Simulation summary

Q: What does DFT (r2SCAN) give for HfMo$_{7}$ (space group C2/m)?
A: The resistivity–mean free path product is 10.2 10⁻¹⁶ Ω m², the resistivity–mean free path product along the most favorable axis is 9.2 10⁻¹⁶ Ω m², the ρλ along the worst axis is 11.8 10⁻¹⁶ Ω m² and the majority-minus-minority spin polarisation of the current is 0.00 %.